{"formula": "CdMgTe2", "sg": "No. 115", "xc": "MACE-MPA-0 (machine-learned potential)", "volume of the unit cell [Å³]": 285.4, "number of formula units Z": 2}
{"formula": "MgGaNiRu", "sg": "No. 47", "xc": "PBEsol", "volume of the unit cell [Å³]": 52.88, "number of formula units Z": 1}